First-principles data

PBEsol run on Fe7Ni [Pmmm, #47] finished: unit-cell volume = 87.82 Å³, number of atoms in the cell = 8
LDA run on aluminum diboride (AlB2) [P6/mmm, #191] finished: unit-cell volume = 24.62 Å³, number of formula units Z = 1, volume per atom = 8.207 Å³
PBE run on O3-type sodium chromite finished: unit-cell volume (hexagonal axes, 12 atoms) = 126.4 Å³, volume per atom = 10.53 Å³
r2SCAN run on KMg2N2 [C2/m, #12] finished: unit-cell volume (10 atoms) = 153.5 Å³
PET-OMAD-S (machine-learned potential) run on zirconium disulfide (ZrS2) [P42/nmc, #137] finished: unit-cell volume (Z = 2) = 120.3 Å³
PBEsol run on rocksalt titanium carbide finished: unit-cell volume = 79.21 Å³, number of atoms in the cell = 8, volume per atom = 9.902 Å³
LDA run on MnAuCoGe [F-43m, #216] finished: unit-cell volume = 215.4 Å³, number of atoms in the cell = 16
TM run on Ta2NbWS6 [R3] finished: unit-cell volume (hexagonal axes) = 520.6 Å³, number of formula units Z = 3
r2SCAN run on La5CS4 [I4/m, #87] finished: unit-cell volume (Z = 2) = 496.7 Å³
HSE06 run on rock-salt InAs [Fm-3m] finished: unit-cell volume = 182.6 Å³, number of atoms in the cell = 8, volume per atom = 22.82 Å³
PET-MAD-S 1.6 (machine-learned potential) run on MgCdZn2O4 [R3m, #160] finished: unit-cell volume (hexagonal axes) = 307.2 Å³, number of formula units Z = 3
PET-OMat-S (machine-learned potential) run on Li2PdIn [F-43m, #216] finished: unit-cell volume = 263.2 Å³, number of formula units Z = 4
rVV10 run on Sn2MnSe3S3 [Cm, #8] finished: unit-cell volume = 425.9 Å³, number of formula units Z = 2
r2SCAN+rVV10 run on Sr2CoNCl2 [Immm, #71] finished: unit-cell volume (12 atoms) = 244.3 Å³, volume per atom = 20.36 Å³
HSE06 run on MgTiAu4 [Cmmm, #65] finished: unit-cell volume = 203.6 Å³, number of atoms in the cell = 12, volume per atom = 16.96 Å³
PBEsol run on YZnBC [P4/nmm, #129] finished: unit-cell volume = 102.8 Å³, number of formula units Z = 2, volume per atom = 12.85 Å³